Calculations on NaTaN₂(110) surface (space group I4̄2d) (3.8 Å thick film) with r2SCAN meta-GGA yield a conduction band minimum below the vacuum level of 2.79 eV.
Calculations on NaLiSn₂Br₃Cl₃ (space group R3) with r2SCAN+rVV10 (remark: without LO-TO splitting) yield a highest Γ-point phonon frequency of 272 1/cm.